Calculated properties

Calculations on Pr2IrZn (No. 11) with r2SCAN yield a unit-cell volume (8 atoms) of 198.6 Å³. Calculations on PtF4 (No. 109) with r2SCAN (remark: doubtful: two programs disagree under PBEsol) yield a unit cell volume of 258.0 Å³ and a number of atoms in the cell of 20. Calculations on RbPN2 (No. 227) with HSE06 yield a volume of the conventional unit cell of 417.7 Å³ and a number of atoms in the cell of 32. Calculations on Cs3Rb5Se4 (No. 6) with r2SCAN yield a unit cell volume of 500.0 Å³ and a number of formula units Z of 1. With r²SCAN+U, we obtain for RaHf3V8O24 (No. 2) a unit-cell volume (36 atoms) of 509.0 Å³. With r²SCAN+U+rVV10, we obtain for Fe2O3 (No. 12) a unit cell volume of 219.8 Å³ and a number of atoms in the cell of 20. Calculations on NbWS2Se2 (P-6m2) with GFN1-xTB (tight binding) yield a conventional cell volume of 104.2 Å³ and a number of atoms in the cell of 6. Calculations on KZn4P3 (No. 166) with r²SCAN+rVV10 yield a unit cell volume (hexagonal axes) of 470.8 Å³, a number of formula units Z of 3 and a volume per atom of 19.62 Å³.